DFT results

amorphous O-Ta (28.6 at.% Ta, balance O), interstitial F atom, site-averaged, EF at the VBM, chemical potential referenced to molecular F2; HSE (remark: this method failed its lab check; a learned potential made the glass); formation energy of the 0 charge state: -0.63 eV; formation energy of the -1 charge state: 0.34 eV
amorphous TiO2, Cr on Ti's site, mean over sites, Fermi level at the valence band's top, against bcc Cr and ω-Ti; r²SCAN (remark: the same calculation in HSE06 failed its lab check; a learned potential made the glass); formation energy of the +2 charge state: 1.59 eV; formation energy of the +1 charge state: 2.55 eV; formation energy of the 0 charge state: 3.85 eV; formation energy of the -1 charge state: 5.50 eV; formation energy of the -2 charge state: 8.40 eV